Formula; Space group; Functional; Result
ZrTi2Ni9; R-3m, rhombohedral; r2SCAN meta-GGA; "rms vibrational amplitude of zirconium along a single axis at T = 298 K 0.060 Å; rms vibrational amplitude of titanium along a single axis at T = 298 K 0.068 Å; rms vibrational amplitude of nickel along a single axis at T = 298 K 0.067 Å"
Gd2Si2O7 (gadolinium pyrosilicate); P4_12_12, tetragonal; r2SCAN meta-GGA; "rms vibrational amplitude of gadolinium along a single axis at T = 298 K 0.066 Å; rms vibrational amplitude of silicon along a single axis at T = 298 K 0.063 Å; rms vibrational amplitude of oxygen along a single axis at T = 298 K 0.084 Å"
CaFeSn(PO4)3; R3c, rhombohedral; r2SCAN+U; "rms vibrational amplitude of calcium along a single axis at T = 298 K 0.104 Å; rms vibrational amplitude of iron along a single axis at T = 298 K 0.072 Å; rms vibrational amplitude of tin along a single axis at T = 298 K 0.065 Å; rms vibrational amplitude of phosphorus along a single axis at T = 298 K 0.067 Å; rms vibrational amplitude of oxygen along a single axis at T = 298 K 0.110 Å"
Ca2BN2H; Pnma, orthorhombic; r2SCAN meta-GGA; "rms vibrational amplitude of calcium along a single axis at T = 298 K 0.093 Å; rms vibrational amplitude of boron along a single axis at T = 298 K 0.088 Å; rms vibrational amplitude of nitrogen along a single axis at T = 298 K 0.101 Å; rms vibrational amplitude of hydrogen along a single axis at T = 298 K 0.157 Å"
InAsO4 (indium arsenate); I4_1/amd, tetragonal; r2SCAN meta-GGA; "rms vibrational amplitude of indium along a single axis at T = 298 K 0.068 Å; rms vibrational amplitude of arsenic along a single axis at T = 298 K 0.065 Å; rms vibrational amplitude of oxygen along a single axis at T = 298 K 0.095 Å"
PrCuAl3; I4mm, tetragonal; r2SCAN meta-GGA; "rms vibrational amplitude of praseodymium along a single axis at T = 298 K 0.073 Å; rms vibrational amplitude of copper along a single axis at T = 298 K 0.086 Å; rms vibrational amplitude of aluminum along a single axis at T = 298 K 0.085 Å"
LiBa4CuO4(CO3)2; I-42m; r2SCAN meta-GGA; "rms vibrational amplitude of lithium along a single axis at T = 298 K 0.199 Å; rms vibrational amplitude of barium along a single axis at T = 298 K 0.087 Å; rms vibrational amplitude of copper along a single axis at T = 298 K 0.076 Å; rms vibrational amplitude of carbon along a single axis at T = 298 K 0.092 Å; rms vibrational amplitude of oxygen along a single axis at T = 298 K 0.119 Å"
ordered Ga0.5Al1.5O3; R-3, rhombohedral; r2SCAN meta-GGA; "rms vibrational amplitude of gallium along a single axis at T = 298 K 0.054 Å; rms vibrational amplitude of aluminum along a single axis at T = 298 K 0.055 Å; rms vibrational amplitude of oxygen along a single axis at T = 298 K 0.059 Å"
RbNa2AuO2; Pnnm, orthorhombic; r2SCAN meta-GGA; "rms vibrational amplitude of rubidium along a single axis at T = 298 K 0.154 Å; rms vibrational amplitude of sodium along a single axis at T = 298 K 0.137 Å; rms vibrational amplitude of gold along a single axis at T = 298 K 0.110 Å; rms vibrational amplitude of oxygen along a single axis at T = 298 K 0.128 Å"
TlCuZrS3; Cmcm, orthorhombic; r2SCAN meta-GGA; "rms vibrational amplitude of thallium along a single axis at T = 298 K 0.185 Å; rms vibrational amplitude of copper along a single axis at T = 298 K 0.117 Å; rms vibrational amplitude of zirconium along a single axis at T = 298 K 0.095 Å; rms vibrational amplitude of sulfur along a single axis at T = 298 K 0.096 Å"
ordoñezite (zinc antimonate); -; r2SCAN meta-GGA; "rms vibrational amplitude of zinc along a single axis at T = 298 K 0.074 Å; rms vibrational amplitude of antimony along a single axis at T = 298 K 0.052 Å; rms vibrational amplitude of oxygen along a single axis at T = 298 K 0.074 Å"
In2BP3O12; P6_3/m, hexagonal; r2SCAN meta-GGA; "rms vibrational amplitude of indium along a single axis at T = 298 K 0.079 Å; rms vibrational amplitude of boron along a single axis at T = 298 K 0.080 Å; rms vibrational amplitude of phosphorus along a single axis at T = 298 K 0.074 Å; rms vibrational amplitude of oxygen along a single axis at T = 298 K 0.105 Å"